Crystal & Space group & Case & Method & Result \\
\hline
LaV0.125Ti0.875O3 & P21/c & random alloy & r2SCAN+U & average sphere-integrated spin moment magnitude per Ti atom 0.56 μ_B; average sphere-integrated spin moment magnitude per V atom 2.04 μ_B \\
Fe$_x$Mn$_{1-x}$Pd (x = 0.75) & No. 123 & randomly substituted solid solution & r2SCAN meta-GGA & average sphere-integrated spin moment magnitude per Fe atom 3.28 μ_B; average sphere-integrated spin moment magnitude per Mn atom 4.03 μ_B; average sphere-integrated spin moment magnitude per Pd atom 0.37 μ_B \\
Pb$_x$Mn$_{1-x}$S (x = 0.75) & No. 225 & randomly substituted solid solution & r2SCAN+rVV10 & average sphere-integrated spin moment magnitude per Mn atom 4.37 μ_B \\